DFT results

r2SCAN predicts that CoPd11Si6 in Amm2, No. 38 has a magnetic moment of 0.00 μB/formula unit.
PBEsol gives Mn2OSe in I-42d, No. 122 (remark: not the ground state) a magnetic moment of 9.68 μB/formula unit.